{"formula": "Co5 Mo1 Pt1 Ta1", "sg": "Amm2", "xc": "PET-OMat-S (machine-learned potential)", "volume of the conventional unit cell (Z = 2) [Å³]": 199.4, "volume per atom [Å³]": 12.47}
{"formula": "AlBP2", "sg": "P-6m2", "xc": "PBE+D4", "volume of the conventional unit cell (Z = 1) [Å³]": 76.76, "volume per atom [Å³]": 19.19}
{"formula": "Al1 S6 Si2", "sg": "C222", "xc": "GGA-PBEsol", "volume of the conventional unit cell [Å³]": 491.8, "number of atoms in the cell": 18}
{"formula": "HfSb2O6", "sg": "P3", "xc": "r²SCAN+rVV10", "volume of the conventional unit cell [Å³]": 120.9, "number of formula units Z": 1, "volume per atom [Å³]": 13.43}
{"formula": "Np1 Ru2 Si2", "sg": "I4/mmm", "xc": "SevenNet-0 (machine-learned potential)", "volume of the conventional unit cell [Å³]": 167.0, "number of atoms in the cell": 10}
{"formula": "Al4 As1 P2 Sb1", "sg": "I-4", "xc": "PET-OMAD-S (machine-learned potential)", "volume of the conventional unit cell (16 atoms) [Å³]": 366.9, "volume per atom [Å³]": 22.93}
{"formula": "Na2 Nb1 O6 Ta1", "sg": "P4/mmm", "xc": "GGA-PBE", "volume of the conventional unit cell [Å³]": 125.9, "number of formula units Z": 1, "volume per atom [Å³]": 12.59}
{"formula": "La2MgAu3Ge4", "sg": "P-4m2", "xc": "r²SCAN", "volume of the conventional unit cell (10 atoms) [Å³]": 212.7}